When Ti4NbCo (P4/mmm) (+6.75% shear strain between [001] and [100]) is calculated with PBEsol+DMFT, the electronic specific heat coefficient is 20.718 mJ/(mol K²). We ran PBEsol+DMFT on WCo₅ (Cmmm) and found that its electronic specific heat coefficient is 34.650 mJ/(mol K²). When Pd₅Ag (P4/mmm) is calculated with PBEsol+DMFT, the electronic specific heat coefficient is 28.020 mJ/(mol K²). When Zr₂PtPdGa₂ (Amm2) is calculated with PBEsol+DMFT, the electronic specific heat coefficient is 8.118 mJ/(mol K²). We ran PBEsol+DMFT on Nb2RuSi2 (P4/mbm) and found that its electronic specific heat coefficient is 1.410 mJ/(mol K²). We ran PBEsol+DMFT on Hf₂MnOs₃ (R3̄m) (using the Hf₂MnFe₃ cell parameters) and found that its electronic specific heat coefficient is 16.176 mJ/(mol K²). We ran PBEsol+DMFT on Ti₂FeCu (P4/mmm) and found that its electronic specific heat coefficient is 11.056 mJ/(mol K²). When CoCu (P3̄m1) (at 5 GPa) is calculated with PBEsol+DMFT, the electronic specific heat coefficient is 15.340 mJ/(mol K²). When SrCuNiP₂ (I4̄m2) is calculated with PBEsol+DMFT, the electronic specific heat coefficient is 4.465 mJ/(mol K²). When Ti3Se4 (P63/m) is calculated with PBEsol+DMFT, the electronic specific heat coefficient is 6.867 mJ/(mol K²). We ran PBEsol+DMFT on the PdCuAsO (100) surface (P4/nmm) (slab thickness = 7.8 Å) (remark: doubtful: the cells may differ in a second way, such as a distortion that only some of them made, so their differences needn't come from the stated change) and found that its electronic specific heat coefficient is 7.976 mJ/(mol K²). When FeCuAl (P4/nmm) is calculated with PBEsol+DMFT, the electronic specific heat coefficient is 26.538 mJ/(mol K²).